DFT results

r2SCAN predicts that LaRhAgGa2 [No. 129] has an electron occupation of the 4d subshell per silver atom of 9.7, a centre of gravity of the occupied Ag 4d states with respect to the Fermi energy of -5.44 eV, an electron occupation of the 4s subshell per gallium atom of 1.2, a centre of gravity of the occupied Ga 4s states with respect to the Fermi energy of -6.52 eV, an electron occupation of the 4p subshell per gallium atom of 2.2 and a centre of gravity of the occupied Ga 4p states with respect to the Fermi energy of -2.69 eV.
r2SCAN predicts that Sc6Pt5 [No. 71] has an electron occupation of the 3d subshell per scandium atom of 1.8, a centre of gravity of the occupied Sc 3d states with respect to the Fermi energy of -2.82 eV, an electron occupation of the 5d subshell per platinum atom of 9.0 and a centre of gravity of the occupied Pt 5d states with respect to the Fermi energy of -4.05 eV.
r2SCAN gives K2TlYF6 [No. 146] an electron occupation of the 3p subshell per potassium atom of 6.0, a VBM-referenced center of mass of the occupied K 3p partial DOS of -10.84 eV, an electron occupation of the 6s subshell per thallium atom of 1.9, a VBM-referenced center of mass of the occupied Tl 6s partial DOS of -1.83 eV, an electron occupation of the 6p subshell per thallium atom of 0.4 and a VBM-referenced center of mass of the occupied Tl 6p partial DOS of -2.62 eV.
r2SCAN+rVV10 gives C14H12N4PbS2 [No. 7] an electron occupation of the 6s subshell per lead atom of 1.9, a VBM-referenced center of mass of the occupied Pb 6s partial DOS of -5.83 eV, an electron occupation of the 6p subshell per lead atom of 1.2, a VBM-referenced center of mass of the occupied Pb 6p partial DOS of -3.32 eV, an electron occupation of the 2p subshell per carbon atom of 2.7 and a VBM-referenced center of mass of the occupied C 2p partial DOS of -4.87 eV.
r2SCAN+rVV10 predicts that C8H6N3NaO2 [No. 15] has an electron occupation of the 1s subshell per hydrogen atom of 0.7 and a VBM-referenced center of mass of the occupied H 1s partial DOS of -5.77 eV.
r2SCAN gives MgHfPdCu [No. 216] an electron occupation of the 5d subshell per hafnium atom of 3.3, a centre of gravity of the occupied Hf 5d states with respect to the Fermi energy of -2.40 eV, an electron occupation of the 4d subshell per palladium atom of 9.3, a centre of gravity of the occupied Pd 4d states with respect to the Fermi energy of -3.80 eV, an electron occupation of the 3d subshell per copper atom of 9.7 and a centre of gravity of the occupied Cu 3d states with respect to the Fermi energy of -3.34 eV.
r2SCAN gives TiTa2Si [Cmcm] an electron occupation of the 3d subshell per titanium atom of 2.8, a centre of gravity of the occupied Ti 3d states with respect to the Fermi energy of -1.36 eV, an electron occupation of the 5d subshell per tantalum atom of 4.1, a centre of gravity of the occupied Ta 5d states with respect to the Fermi energy of -2.05 eV, an electron occupation of the 3p subshell per silicon atom of 3.1 and a centre of gravity of the occupied Si 3p states with respect to the Fermi energy of -3.48 eV.
r2SCAN+rVV10 predicts that Na3Ca2YbBiSb2 [No. 38] has an electron occupation of the 5d subshell per ytterbium atom of 1.5, an electron occupation of the 4f subshell per ytterbium atom of 13.9, a VBM-referenced center of mass of the occupied Yb 4f partial DOS of -0.08 eV, an electron occupation of the 6s subshell per bismuth atom of 1.7, a VBM-referenced center of mass of the occupied Bi 6s partial DOS of -11.02 eV and an electron occupation of the 6p subshell per bismuth atom of 4.6.
r2SCAN gives Ag3O [P-31m] an electron occupation of the 4d subshell per silver atom of 9.8, a centre of gravity of the occupied Ag 4d states with respect to the Fermi energy of -3.74 eV, an electron occupation of the 2p subshell per oxygen atom of 5.1 and a centre of gravity of the occupied O 2p states with respect to the Fermi energy of -3.14 eV.
r2SCAN+rVV10 gives Ba3In8Bi3 [No. 71] an electron occupation of the 5p subshell per barium atom of 6.0, a centre of gravity of the occupied Ba 5p states with respect to the Fermi energy of -14.10 eV, an electron occupation of the 5s subshell per indium atom of 1.2, a centre of gravity of the occupied In 5s states with respect to the Fermi energy of -5.52 eV, an electron occupation of the 5p subshell per indium atom of 2.2 and a centre of gravity of the occupied In 5p states with respect to the Fermi energy of -2.85 eV.
r2SCAN+rVV10 gives C14H12BrNO [No. 4] an electron occupation of the 2p subshell per nitrogen atom of 3.5, a VBM-referenced center of mass of the occupied N 2p partial DOS of -6.17 eV, an electron occupation of the 4p subshell per bromine atom of 5.0 and a VBM-referenced center of mass of the occupied Br 4p partial DOS of -2.79 eV.
r2SCAN predicts that PdCuZnGa [No. 216] has an electron occupation of the 4d subshell per palladium atom of 9.4, a centre of gravity of the occupied Pd 4d states with respect to the Fermi energy of -3.76 eV, an electron occupation of the 3d subshell per copper atom of 9.8, a centre of gravity of the occupied Cu 3d states with respect to the Fermi energy of -3.47 eV, an electron occupation of the 3d subshell per zinc atom of 10 and a centre of gravity of the occupied Zn 3d states with respect to the Fermi energy of -7.83 eV.